DFT results

| crystal | space group | theory | remark | result |
|---|---|---|---|---|
| tetragonal Bi2MgO6 (bismuth magnesium oxide) | No. 136 | HSE06 + spin-orbit coupling | - | number density of carriers of each sign without doping at 600 K 9e+14 per cm³; number density of carriers of each sign without doping at 900 K 6.3e+16 per cm³ |
| MgHfPt2Sb2 | I-42d | HSE06 + spin-orbit coupling | - | number density of carriers of each sign without doping at 300 K 2e+17 per cm³; number density of carriers of each sign without doping at 600 K 2e+18 per cm³; number density of carriers of each sign without doping at 900 K 7.2e+18 per cm³ |
| half-Heusler FeNbSb | - | HSE06 + spin-orbit coupling | - | number density of carriers of each sign without doping at 900 K 9.4e+16 per cm³ |
| tetragonal Ga2Te3 (gallium telluride) | No. 109 | HSE06 + spin-orbit coupling | - | number density of carriers of each sign without doping at 900 K 1.2e+16 per cm³ |
| monoclinic SnBeAsP | No. 9 | r2SCAN + spin-orbit coupling | The undoped crystal's own electrons and holes change the coefficient by 10 μV/K or more up to 10¹⁸ per cm³ at 900 K, and the second set's often at heavier doping and lower temperature too. Those values hang on the gap, and on giving electrons and holes the same relaxation time. r2SCAN usually makes a gap too narrow. HSE06 gives these bands a gap of 1.34 eV | number density of carriers of each sign without doping at 600 K 3.2e+15 per cm³; number density of carriers of each sign without doping at 900 K 1.6e+17 per cm³ |
| triclinic Cu3Ag3P2S8 | No. 1 | r2SCAN + spin-orbit coupling | - | number density of carriers of each sign without doping at 900 K 7.7e+15 per cm³ |
| orthorhombic K2NaInAs2 (potassium sodium indium arsenide) | No. 72 | HSE06 + spin-orbit coupling | - | number density of carriers of each sign without doping at 900 K 9.7e+15 per cm³ |
| orthorhombic ThCr2B6 (thorium chromium boride) | No. 71 | r2SCAN + spin-orbit coupling | The undoped crystal's own electrons and holes change the coefficient by 10 μV/K or more up to 10²¹ per cm³ at 300 K, up to 10²¹ at 600 K and up to 10²¹ at 900 K, and the second set's often at heavier doping and lower temperature too. Those values hang on the overlap, and on giving electrons and holes the same relaxation time. r2SCAN can close a real gap | number density of carriers of each sign without doping at 300 K 2.6e+21 per cm³; number density of carriers of each sign without doping at 600 K 2.7e+21 per cm³; number density of carriers of each sign without doping at 900 K 3.1e+21 per cm³ |